Simulation summary

Ba2Sc2O5 (space group Pbam) / r²SCANh / magnetic moment: 0.00 μB/formula unit
TiWIr2Pt2Zn2 (space group P-4m2) / r²SCAN (remark: the magnetic order is undecided) / total magnetic moment: 0.14 μB/formula unit
NaLiCl2 (space group P-4m2) / r²SCAN0 / magnetic moment per formula unit: 0.00 μB
LiGe2N3 (space group Cmc21) / r²SCAN / magnetic moment: 0.00 μB/formula unit
RhRu3Te8 (space group R-3) / r²SCAN / total magnetic moment: 0.00 μB per formula unit
full-Heusler Ru2TiGa / r²SCAN / net magnetisation: 0.00 μB per formula unit
SrIrFeGe2 (space group I-4m2) / LDA (remark: another spin order may be lower) / magnetic moment: 0.88 μB per formula unit
LaFe4P12 (space group Im-3) / r²SCAN / net moment per formula unit: 0.00 μB
Fe4As (space group P-43m) / GGA-PBE (remark: another spin order may be lower) / M_tot per f.u.: 8.94 Bohr magnetons
Y3Co3In (space group Cmcm) / r²SCAN (remark: doubtful: two programs disagree under PBEsol; other calculations of this phase find no net moment) / net magnetisation: 2.43 μB per formula unit
vanadium(II) phosphate (V3(PO4)2) (space group P21/c) / r²SCAN+U (remark: the magnetic order is undecided) / total magnetic moment: 3.00 μB per formula unit
Y2NiGe6 (space group Amm2) / r²SCAN / total spin moment: 0.00 μB/formula unit